crystal; symmetry; functional; result
Ag5 Au4 In1; C2/m; DFT-r2SCAN; "unscreened intraband plasma energy 7.54 eV; lowest unscreened intraband plasma energy over electric-field directions 6.95 eV; plasmonic FOM (−Re ε/Im ε) at 633 nm 2.8; αs (opaque sample) 17 %; luminous transmittance of a 10 nm thick film 45 %; spectral width of the indefinite-permittivity range 0.00 eV"
FeB4; Pnnm; DFT-r2SCAN; "unscreened intraband plasma energy 2.99 eV; lowest unscreened intraband plasma energy over electric-field directions 2.41 eV; ħω of the lowest plasmon 9.16 eV; αs (opaque sample) 58 %; luminous transmittance of a 10 nm thick film 41 %; spectral width of the indefinite-permittivity range 0.00 eV"
Ag3ZnGaAl; P21/m; DFT-r2SCAN; "unscreened intraband plasma energy 6.47 eV; lowest unscreened intraband plasma energy over electric-field directions 5.59 eV; ħω of the lowest plasmon 9.95 eV; plasmonic FOM (−Re ε/Im ε) at 633 nm 1.4; αs (opaque sample) 19 %; luminous transmittance of a 10 nm thick film 20 %"
Sc3 Y1 Zn8; P3m1; DFT-r2SCAN; "unscreened intraband plasma energy 3.12 eV; lowest unscreened intraband plasma energy over electric-field directions 2.58 eV; ħω of the lowest plasmon 13.32 eV; plasmonic FOM (−Re ε/Im ε) at 633 nm 0.41; αs (opaque sample) 38 %; luminous transmittance of a 10 nm thick film 33 %"
Ga1 Ir1 Pd1 Zn1; F-43m; DFT-r2SCAN; "unscreened intraband plasma energy 6.29 eV; ħω of the lowest plasmon 19.14 eV; plasmonic FOM (−Re ε/Im ε) at 633 nm 0.24; αs (opaque sample) 38 %; luminous transmittance of a 10 nm thick film 31 %; mean imaginary dielectric constant ε₂ due to interband transitions at wavelengths of 800 to 2500 nm 23"
Ag1 Cu7; Cmmm; DFT-r2SCAN; "unscreened intraband plasma energy 8.86 eV; lowest unscreened intraband plasma energy over electric-field directions 8.75 eV; plasmonic FOM (−Re ε/Im ε) at 633 nm 1.4; αs (opaque sample) 18 %; luminous transmittance of a 10 nm thick film 41 %; mean imaginary dielectric constant ε₂ due to interband transitions at wavelengths of 800 to 2500 nm 1.5"
Au6 Ba1 Si2; P4/mmm; DFT-r2SCAN; "unscreened intraband plasma energy 4.89 eV; lowest unscreened intraband plasma energy over electric-field directions 4.34 eV; ħω of the lowest plasmon 18.46 eV; αs (opaque sample) 44 %; luminous transmittance of a 10 nm thick film 34 %; spectral width of the indefinite-permittivity range 0.00 eV"
O1 Rh1 Sc3; I4/mcm; DFT-r2SCAN; "unscreened intraband plasma energy 3.05 eV; lowest unscreened intraband plasma energy over electric-field directions 2.97 eV; ħω of the lowest plasmon 8.61 eV; αs (opaque sample) 52 %; luminous transmittance of a 10 nm thick film 34 %; spectral width of the indefinite-permittivity range 0.00 eV"
Ce1 Cu2 Si2; I4/mmm; DFT-r2SCAN; "unscreened intraband plasma energy 2.65 eV; lowest unscreened intraband plasma energy over electric-field directions 2.38 eV; ħω of the lowest plasmon 15.52 eV; αs (opaque sample) 46 %; luminous transmittance of a 10 nm thick film 24 %; spectral width of the indefinite-permittivity range 0.00 eV"
Pd1 Th1; Pnma; DFT-r2SCAN; "unscreened intraband plasma energy 3.57 eV; lowest unscreened intraband plasma energy over electric-field directions 3.24 eV; ħω of the lowest plasmon 12.50 eV; plasmonic FOM (−Re ε/Im ε) at 633 nm 0.46; αs (opaque sample) 38 %; luminous transmittance of a 10 nm thick film 28 %"
Y4RuTe3; Cmmm; r2SCAN+rVV10; "unscreened intraband plasma energy 2.88 eV; lowest unscreened intraband plasma energy over electric-field directions 2.15 eV; ħω of the lowest plasmon 1.14 eV; width of the transparency window above the plasmon 0.00 eV; αs (opaque sample) 63 %; luminous transmittance of a 10 nm thick film 34 %"
Ni12CuB5; Immm; DFT-r2SCAN; "unscreened intraband plasma energy 2.68 eV; lowest unscreened intraband plasma energy over electric-field directions 2.32 eV; ħω of the lowest plasmon 17.06 eV; plasmonic FOM (−Re ε/Im ε) at 633 nm 0.41; αs (opaque sample) 34 %; luminous transmittance of a 10 nm thick film 22 %"
Ag4 Au4 Ga1; I4/mmm; DFT-r2SCAN; "unscreened intraband plasma energy 7.14 eV; lowest unscreened intraband plasma energy over electric-field directions 7.07 eV; plasmonic FOM (−Re ε/Im ε) at 633 nm 2.7; αs (opaque sample) 19 %; luminous transmittance of a 10 nm thick film 45 %; spectral width of the indefinite-permittivity range 0.00 eV"
Cu1 Pd6 Te1; C2/m; DFT-r2SCAN; "unscreened intraband plasma energy 3.78 eV; lowest unscreened intraband plasma energy over electric-field directions 3.14 eV; plasmonic FOM (−Re ε/Im ε) at 633 nm 0.47; αs (opaque sample) 34 %; luminous transmittance of a 10 nm thick film 24 %; spectral width of the indefinite-permittivity range 0.00 eV"
Ca1 Pd1 Sb2; Cmcm; r2SCAN+rVV10; "unscreened intraband plasma energy 4.85 eV; lowest unscreened intraband plasma energy over electric-field directions 2.59 eV; ħω of the lowest plasmon 14.02 eV; plasmonic FOM (−Re ε/Im ε) at 633 nm 0.08; αs (opaque sample) 43 %; luminous transmittance of a 10 nm thick film 38 %"
ZrRh; Cmcm; DFT-r2SCAN; "unscreened intraband plasma energy 4.50 eV; lowest unscreened intraband plasma energy over electric-field directions 3.44 eV; ħω of the lowest plasmon 10.26 eV; αs (opaque sample) 43 %; luminous transmittance of a 10 nm thick film 21 %; spectral width of the indefinite-permittivity range 0.00 eV"